Simulation summary

Calculations on Pb₄Ca₃Se₇ [R3] with hybrid DFT (HSE06) yield a calculated band gap of 2.10 eV.
With DFT (r2SCAN), we obtain for AgCu₂Sr₂ [Immm] a NN Cu–Cu separation of 2.59 Å, a Cu–Ag nearest-neighbor distance of 2.75 Å and a Sr–Cu nearest-neighbor distance of 3.20 Å.
With r2SCAN+SOC, we obtain for holes in Mg3ZnTe4 [P-43m] a peak thermoelectric power factor per relaxation time at room temperature of 7.7 ×10¹⁰ W/(m K² s), a peak thermoelectric power factor per relaxation time at 600 K of 22 ×10¹⁰ W/(m K² s) and a peak thermoelectric power factor per relaxation time at 900 K of 41 ×10¹⁰ W/(m K² s).
Calculations on SrSbSe₂F [P4/nmm] with r2SCAN+rVV10 yield a perceptual lightness L* of 75, a colour parameter a* of -4, a colour coordinate b* of 0.00 and a C* of 4.
Calculations on Ru₄La₃Ge₄ [I4̄3m] with DFT (r2SCAN) yield a Ru NQCC (absolute value) of 22.7 MHz, a max. NQR freq. (Ru) of 6.80 MHz, a Vzz at the Ge nucleus of -9.65 ×10²¹ V/m², a germanium electric field gradient (EFG) asymmetry parameter of 0.00, a Ge NQCC (absolute value) of 45.7 MHz and a max. NQR freq. (Ge) of 7.62 MHz.
Calculations on Au₄CuMg₅ [P4/mmm] with DFT (r2SCAN) yield a shear modulus G of 34.3 GPa, a Young modulus of 91.3 GPa, a Poisson's ratio of 0.33, a mass per unit volume of 9.47 g/cm^3, a B of 89.2 GPa and a universal anisotropy of 2.6.
Calculations on CrBiCaO₅ [P2₁/c] with r2SCAN+U yield a m*h,∥c of 6.5 mₑ, an effective mass of holes in the b direction of 8.4 mₑ and a mh* normal to the bc plane of 37 mₑ.
With DFT (r2SCAN), we obtain for Al₁₁IrY [C2/m] a second-order elastic constant C46 of -12.4 GPa.
With r2SCAN+rVV10 with HSE06 band edges, we obtain for I_Se in Sr₂Si₂Se₅ [P2₁/c] (4e (0.33, 0.51, 0.29), under optimal growth conditions for forming this defect) (remark: further charges may be stable) an E_f(q = +1, EF = E_VBM) of -0.57 eV.
Calculations on In₃Ba₄Ge [Pmm2] with DFT (r2SCAN) yield a second-order elastic constant C11 of 45.9 GPa, a second-order elastic constant C12 of 21.6 GPa, a second-order elastic constant C13 of 13.5 GPa, a second-order elastic constant C22 of 40.7 GPa, a second-order elastic constant C23 of 16.3 GPa and a second-order elastic constant C33 of 39.8 GPa.
With PET-OMAD-S+D3(BJ) (machine-learned potential), we obtain for ZrS2 [R-3m] (-1% biaxial strain in the (0001) plane) a minimum optical phonon frequency ω_min at the Γ point (imaginary modes negative) of 27.77 cm-1.
With r2SCAN+rVV10, we obtain for the rhombohedral perovskite-type LaAlO₃ (101̄4)–Be (0001) interface an equilibrium interfacial distance d0 of 2.11 Å.
Calculations on p-type transport in GaInZnSe₄ [I4̄] with r2SCAN+SOC yield a peak thermoelectric power factor per relaxation time at room temperature of 8.8 ×10¹⁰ W/(m K² s), a peak thermoelectric power factor per relaxation time at 600 K of 31 ×10¹⁰ W/(m K² s) and a peak thermoelectric power factor per relaxation time at 900 K of 58 ×10¹⁰ W/(m K² s).
With r2SCAN+rVV10 with HSE06 band edges, we obtain for monolayer PdS2 on RuAl(110) (remark: the sheet didn't stay whole; this method failed a lab check: a barrier's change between two contacts, against spectra) an n-type Schottky barrier of 0.81 eV and a p-type Schottky barrier of 1.427 eV.
Calculations on FeLa [R3̄m] with r2SCAN+rVV10 yield a Vzz at the La nucleus of 9.60 ×10²¹ V/m², a lanthanum electric field gradient (EFG) asymmetry parameter of 0.00, a La NQCC (absolute value) of 47.8 MHz, a max. NQR freq. (La) of 10.2 MHz, a Vzz at the Fe nucleus of 6.68 ×10²¹ V/m² and an iron electric field gradient (EFG) asymmetry parameter of 0.00.
With DFT (r2SCAN), we obtain for Co₂YSb₂ [I4/mmm] a second-order elastic constant C11 of 156 GPa, a second-order elastic constant C12 of 76.3 GPa, a second-order elastic constant C13 of 83.6 GPa, a second-order elastic constant C33 of 171 GPa, a second-order elastic constant C44 of 43.4 GPa and a second-order elastic constant C66 of 40.8 GPa.